MACE-MPA-0 (machine-learned potential) gives the (11-20) surface of Sc3GeS2 (space group P-3m1) (5.6 Å film) a specific surface energy of 1.11 J m-2.
DFT-PBEsol predicts that B2Ir3Lu (space group P6/mmm) has a density of states N(E) averaged over approximately EF ± 0.4 eV of 0.325 states/eV per atom.
r2SCAN+rVV10 gives AgP2S6V (space group P2/c) a zz component of the Ag electric-field-gradient tensor in its principal axis system of 3.85 ×10²¹ V/m², an electric field gradient asymmetry η at the silver nucleus of 0.13, a zz component of the V electric-field-gradient tensor in its principal axis system of -5.70 ×10²¹ V/m², an electric field gradient asymmetry η at the vanadium nucleus of 0.40, a V quadrupolar coupling constant CQ (absolute value) of 7.16 MHz and a highest zero-field quadrupole resonance frequency of the V nuclei of 1.51 MHz.
DFT-r2SCAN predicts that Cu5MnPd6 (space group Cmmm) has a worst-axis ρ0λ of 15.0 ×10⁻¹⁶ Ω m².